Y₂Ge₃ (Immm, orthorhombic) | r2SCAN meta-GGA | 44 component of the elastic stiffness tensor in Voigt notation: 46.1 GPa | 55 component of the elastic stiffness tensor in Voigt notation: 68.5 GPa | 66 component of the elastic stiffness tensor in Voigt notation: 49.0 GPa
SrB4O7 (Pmn21) | r2SCAN meta-GGA | 44 component of the elastic stiffness tensor in Voigt notation: 118 GPa | 55 component of the elastic stiffness tensor in Voigt notation: 136 GPa | 66 component of the elastic stiffness tensor in Voigt notation: 131 GPa
K2Nd2IrO7 (R-3c) | r2SCAN meta-GGA | 11 component of the elastic stiffness tensor in Voigt notation: 125 GPa | 12 component of the elastic stiffness tensor in Voigt notation: 53.5 GPa | 13 component of the elastic stiffness tensor in Voigt notation: 62.2 GPa | 33 component of the elastic stiffness tensor in Voigt notation: 185 GPa | 44 component of the elastic stiffness tensor in Voigt notation: 45.9 GPa | 14 component of the elastic stiffness tensor in Voigt notation: 0.4 GPa
Rh₂ZrSn (I4/mmm, tetragonal) | r2SCAN meta-GGA | 11 component of the elastic stiffness tensor in Voigt notation: 243 GPa | 12 component of the elastic stiffness tensor in Voigt notation: 156 GPa | 13 component of the elastic stiffness tensor in Voigt notation: 158 GPa | 33 component of the elastic stiffness tensor in Voigt notation: 267 GPa | 44 component of the elastic stiffness tensor in Voigt notation: 69.6 GPa | 66 component of the elastic stiffness tensor in Voigt notation: 127 GPa
BaBi2Ga2O7 (C2) | r2SCAN meta-GGA | 44 component of the elastic stiffness tensor in Voigt notation: 20.1 GPa | 55 component of the elastic stiffness tensor in Voigt notation: 20.0 GPa | 66 component of the elastic stiffness tensor in Voigt notation: 27.9 GPa | 15 component of the elastic stiffness tensor in Voigt notation: 8.9 GPa | 25 component of the elastic stiffness tensor in Voigt notation: 1.1 GPa | 35 component of the elastic stiffness tensor in Voigt notation: 5.0 GPa
MnCo₄Ga₃ (Pmmm, orthorhombic) | r2SCAN meta-GGA | 44 component of the elastic stiffness tensor in Voigt notation: 66.9 GPa | 55 component of the elastic stiffness tensor in Voigt notation: 139 GPa | 66 component of the elastic stiffness tensor in Voigt notation: 135 GPa
Ca₈MgPd₂ (C2/m, monoclinic) | r2SCAN meta-GGA (remark: elastically unstable) | 44 component of the elastic stiffness tensor in Voigt notation: 7.4 GPa | 55 component of the elastic stiffness tensor in Voigt notation: 15.5 GPa | 66 component of the elastic stiffness tensor in Voigt notation: -2.0 GPa | 15 component of the elastic stiffness tensor in Voigt notation: -2.0 GPa | 25 component of the elastic stiffness tensor in Voigt notation: -5.2 GPa | 35 component of the elastic stiffness tensor in Voigt notation: 2.4 GPa
SrAl₂O₄ (C2, monoclinic) | r2SCAN meta-GGA | 46 component of the elastic stiffness tensor in Voigt notation: 3.5 GPa
SrScPt2Ga2 (P-3m1) | r2SCAN meta-GGA | 11 component of the elastic stiffness tensor in Voigt notation: 170 GPa | 12 component of the elastic stiffness tensor in Voigt notation: 95.2 GPa | 13 component of the elastic stiffness tensor in Voigt notation: 51.0 GPa | 33 component of the elastic stiffness tensor in Voigt notation: 101 GPa | 44 component of the elastic stiffness tensor in Voigt notation: 22.1 GPa | 14 component of the elastic stiffness tensor in Voigt notation: 0.6 GPa
NiCr₁₁S₁₆ (P1̄, triclinic) | r2SCAN meta-GGA | 44 component of the elastic stiffness tensor in Voigt notation: 48.2 GPa | 55 component of the elastic stiffness tensor in Voigt notation: 41.4 GPa | 66 component of the elastic stiffness tensor in Voigt notation: 60.5 GPa | 14 component of the elastic stiffness tensor in Voigt notation: 0.8 GPa | 15 component of the elastic stiffness tensor in Voigt notation: -1.2 GPa | 16 component of the elastic stiffness tensor in Voigt notation: -6.2 GPa
SnP₂O₇ (P1̄, triclinic) | r2SCAN meta-GGA | 11 component of the elastic stiffness tensor in Voigt notation: 97.6 GPa | 12 component of the elastic stiffness tensor in Voigt notation: 46.1 GPa | 13 component of the elastic stiffness tensor in Voigt notation: 13.0 GPa | 22 component of the elastic stiffness tensor in Voigt notation: 101 GPa | 23 component of the elastic stiffness tensor in Voigt notation: 3.6 GPa | 33 component of the elastic stiffness tensor in Voigt notation: 91.1 GPa
HfRh₃Zn₂ (P3̄m1, trigonal) | r2SCAN meta-GGA | 11 component of the elastic stiffness tensor in Voigt notation: 314 GPa | 12 component of the elastic stiffness tensor in Voigt notation: 146 GPa | 13 component of the elastic stiffness tensor in Voigt notation: 130 GPa | 33 component of the elastic stiffness tensor in Voigt notation: 335 GPa | 44 component of the elastic stiffness tensor in Voigt notation: 67.9 GPa | 14 component of the elastic stiffness tensor in Voigt notation: -15.1 GPa
CePtSn (P6̄2m, hexagonal) | r2SCAN meta-GGA | 11 component of the elastic stiffness tensor in Voigt notation: 162 GPa | 12 component of the elastic stiffness tensor in Voigt notation: 59.6 GPa | 13 component of the elastic stiffness tensor in Voigt notation: 79.4 GPa | 33 component of the elastic stiffness tensor in Voigt notation: 165 GPa | 44 component of the elastic stiffness tensor in Voigt notation: 53.6 GPa
Y₅Co (C2/m, monoclinic) | r2SCAN meta-GGA | 46 component of the elastic stiffness tensor in Voigt notation: -2.5 GPa
wurtzite-stannite Cu₂CdGeS₄ | r2SCAN meta-GGA | 11 component of the elastic stiffness tensor in Voigt notation: 120 GPa | 12 component of the elastic stiffness tensor in Voigt notation: 60.0 GPa | 13 component of the elastic stiffness tensor in Voigt notation: 49.8 GPa | 22 component of the elastic stiffness tensor in Voigt notation: 112 GPa | 23 component of the elastic stiffness tensor in Voigt notation: 46.9 GPa | 33 component of the elastic stiffness tensor in Voigt notation: 144 GPa
AgVP₂S₆ (P2/c, monoclinic) | r2SCAN+rVV10 | 44 component of the elastic stiffness tensor in Voigt notation: 20.9 GPa | 55 component of the elastic stiffness tensor in Voigt notation: 12.1 GPa | 66 component of the elastic stiffness tensor in Voigt notation: 9.5 GPa | 15 component of the elastic stiffness tensor in Voigt notation: 2.3 GPa | 25 component of the elastic stiffness tensor in Voigt notation: -7.8 GPa | 35 component of the elastic stiffness tensor in Voigt notation: -19.0 GPa
Pd₆Cu₅Zn (Cmmm, orthorhombic) | r2SCAN meta-GGA | 44 component of the elastic stiffness tensor in Voigt notation: 103 GPa | 55 component of the elastic stiffness tensor in Voigt notation: 103 GPa | 66 component of the elastic stiffness tensor in Voigt notation: 21.7 GPa
ZnAlAsS (R3m, rhombohedral) | r2SCAN meta-GGA | 11 component of the elastic stiffness tensor in Voigt notation: 136 GPa | 12 component of the elastic stiffness tensor in Voigt notation: 46.8 GPa | 13 component of the elastic stiffness tensor in Voigt notation: 39.3 GPa | 33 component of the elastic stiffness tensor in Voigt notation: 149 GPa | 44 component of the elastic stiffness tensor in Voigt notation: 35.2 GPa | 14 component of the elastic stiffness tensor in Voigt notation: -13.0 GPa
LaYMgAl (F4̄3m, cubic) | r2SCAN meta-GGA | 11 component of the elastic stiffness tensor in Voigt notation: 71.5 GPa | 12 component of the elastic stiffness tensor in Voigt notation: 37.9 GPa | 44 component of the elastic stiffness tensor in Voigt notation: 53.7 GPa
Ti₆BSb₂ (P6̄2m, hexagonal) | r2SCAN meta-GGA | 11 component of the elastic stiffness tensor in Voigt notation: 246 GPa | 12 component of the elastic stiffness tensor in Voigt notation: 86.7 GPa | 13 component of the elastic stiffness tensor in Voigt notation: 85.3 GPa | 33 component of the elastic stiffness tensor in Voigt notation: 187 GPa | 44 component of the elastic stiffness tensor in Voigt notation: 91.3 GPa
Ti2Ni3Zn (P-3m1) | r2SCAN meta-GGA | 11 component of the elastic stiffness tensor in Voigt notation: 273 GPa | 12 component of the elastic stiffness tensor in Voigt notation: 129 GPa | 13 component of the elastic stiffness tensor in Voigt notation: 115 GPa | 33 component of the elastic stiffness tensor in Voigt notation: 286 GPa | 44 component of the elastic stiffness tensor in Voigt notation: 42.2 GPa | 14 component of the elastic stiffness tensor in Voigt notation: 21.3 GPa
Pd₃Te₄ (C2/m, monoclinic) | r2SCAN meta-GGA | 46 component of the elastic stiffness tensor in Voigt notation: 2.2 GPa
Ta4Nb2W3 (P-3m1) | r2SCAN meta-GGA | 11 component of the elastic stiffness tensor in Voigt notation: 311 GPa | 12 component of the elastic stiffness tensor in Voigt notation: 179 GPa | 13 component of the elastic stiffness tensor in Voigt notation: 194 GPa | 33 component of the elastic stiffness tensor in Voigt notation: 321 GPa | 44 component of the elastic stiffness tensor in Voigt notation: 67.1 GPa | 14 component of the elastic stiffness tensor in Voigt notation: 16.4 GPa
LaYO3 (Ibca) | r2SCAN meta-GGA | 11 component of the elastic stiffness tensor in Voigt notation: 185 GPa | 12 component of the elastic stiffness tensor in Voigt notation: 103 GPa | 13 component of the elastic stiffness tensor in Voigt notation: 106 GPa | 22 component of the elastic stiffness tensor in Voigt notation: 191 GPa | 23 component of the elastic stiffness tensor in Voigt notation: 107 GPa | 33 component of the elastic stiffness tensor in Voigt notation: 194 GPa